Computed values

RhIn1−xMnx (x = 0.75) in Pm-3m, substitutionally disordered alloy; r²SCAN; mean absolute spin magnetic moment within Rh atomic spheres: 0.14 Bohr magnetons; mean absolute spin magnetic moment within Mn atomic spheres: 3.95 Bohr magnetons
La2Cu2I in P-6m2; r²SCAN; density: 6.387 g/cm^3; average nearest-neighbour interatomic distance: 2.922 angstrom; lattice parameter a: 4.268 angstrom; unit-cell parameter c: 8.764 angstrom; average distance from the Cu site to its 3 nearest neighbors: 2.464 angstrom
Sr2MnO3Cl in P4/nmm; r²SCAN; magnetic moment per atom: 0.6 Bohr magnetons per atom
Sc8RhPd2 in C2/m, (100) surface, ending in Sc over Pd, Sc and Sc; r²SCAN; out-of-plane displacement of outer scandium atoms (positive away from the slab centre): 0.02 angstrom
BaSrCa2P2O in I4mm, -0.5% uniaxial strain along [001]; r²SCAN (remark: without LO-TO splitting); highest phonon wavenumber at q = 0 (without LO–TO splitting): 381 cm-1
Rh4Pd2In2C in P4/mmm; r²SCAN; energy width ΔE of the hyperbolic window: 0.00 eV; average interband contribution to Im(ε) in the 800–2500 nm range: 37
MgSe2 in C2/m; PBEsol+D3(BJ) (remark: doubtful: it includes the strain energy of another functional's geometry); E_f: -0.7 eV per atom
R-3m LiCoO2 (0001)/Fm-3m CaO (100) junction; r²SCAN+rVV10; work of separation: 1.39 J/m^2; closest atomic contact across the interface: 1.77 angstrom; interface dipole: -1.11 eV
AgZnIn in P3m1; r²SCAN; ε″ (interband, 0.5 eV): 102; ε″ (interband, 0.75 eV): 68; ε″ (interband, 1 eV): 36; ε″ (interband, 1.25 eV): 17; ε″ (interband, 1.5 eV): 9.8; ε″ (interband, 2 eV): 16
Y3Mg3Rh2Au in P-62m; r²SCAN; modulus of rigidity (G): 29.0 GPa; E-modulus: 77.8 GPa; lateral contraction ratio ν: 0.34; density: 6.45 g/cm^3; bulk modulus (K): 82.7 GPa; elastic anisotropy (universal index): 0.22
K2ZnCoH6 in P-3m1; GGA-PBEsol; wavenumber of the lowest-lying optical phonon at the Brillouin zone centre (negative if imaginary): 89.62 cm-1
RhIr4Cd2SiB2 in P4/mbm; r²SCAN; magnetic moment per atom: 0.0 Bohr magnetons per atom
CdC2O4 in P21/c; r²SCAN; C11: 82.6 GPa; C12: 38.2 GPa; C13: 67.8 GPa; C22: 51.3 GPa; C23: 32.8 GPa; C33: 172 GPa
HfRuAl2 in F-43m; SCAN+rVV10; atomic volume: 15 Å³/atom
ZnGaAsS in R3m, point defect Co_Zn; r²SCAN with HSE06 band edges (remark: further charges may be stable); zero-phonon energy for hole capture at a centre of charge -1: 1.18 eV; lattice reorganization energy λ (h⁺ capture, initial q = -1): 0.19 eV; mean phonon energy ħω for hole capture at q = -1: 21 meV; lower bound on the electron–phonon coupling strength (Huang–Rhys S) for hole capture at defect charge -1: 8.8; classical barrier for nonradiative hole capture in charge state -1: 1.30 eV; PL band maximum ħω_max for radiative capture of a VBM hole in charge state -1: 0.99 eV
Ca3LaGa2 in Pmc2_1; r²SCAN; volume-normalized absorption cross section of a small nanosphere in water (400–700 nm): 25 μm²/μm³; volume-normalized absorption cross section of a small nanosphere in water (700–1350 nm): 5.5 μm²/μm³
gamma-AlH3; r²SCAN; bulk modulus B: 47 GPa [experiment: AlH3 (R-3c): bulk modulus = 47.9 GPa (298 K, DAC XRD compression)]
FeAgAl2 in P4/mmm; r²SCAN; max. atomic moment: 1.11 Bohr magnetons; saturation magnetization: 0.00 T; magnitude of the spin polarisation of the Fermi-level density of states: 0.00 %; energy of the lowest non-ferromagnetic order relative to the ferromagnetic state: -153 meV per magnetic atom
Ca3PN in Pm-3m; r²SCAN + spin-orbit coupling; intrinsic charge-carrier density (n_i, 600 K): 7.9e+14 cm⁻³; intrinsic charge-carrier density (n_i, 900 K): 6.2e+16 cm⁻³
Cmcm CaAg (111)/F-43m CdSe (110) junction; r²SCAN+rVV10; closest atomic contact across the interface: 2.71 angstrom; interface dipole: -1.29 eV
Sr2ZnGe2O7 in P-421m, (110) surface, ending in Sr over 2 O, from the bulk band edges; HSE; surface electron affinity χ: 1.6 eV
Rb4KCuSb2 in R-3m; r²SCAN+rVV10; absolute value of the nuclear quadrupole coupling constant of copper: 45.1 MHz; highest pure quadrupole resonance frequency of copper: 22.6 MHz; EFG V_zz (Sb): 0.104 ×10²¹ V/m²; asymmetry parameter of the electric field gradient at Sb: 0.00; absolute value of the nuclear quadrupole coupling constant of antimony: 1.36 MHz; highest pure quadrupole resonance frequency of antimony: 0.408 MHz
In2TeSe2 in I4_1md, point defect v_In, in the growth that favours it most; r²SCAN+rVV10 with HSE06 band edges; defect formation energy at the valence band maximum (q = +1): 1.28 eV; defect formation energy at the valence band maximum (q = -1): 2.87 eV; defect formation energy at the valence band maximum (q = -3): 6.41 eV
ZrI2 in Pmn21; HSE06 + spin-orbit coupling; intrinsic conductivity per unit relaxation time (σ/τ) at T = 600 K: 0.023 ×10¹⁸ per Ω m s; intrinsic conductivity per unit relaxation time (σ/τ) at T = 900 K: 0.33 ×10¹⁸ per Ω m s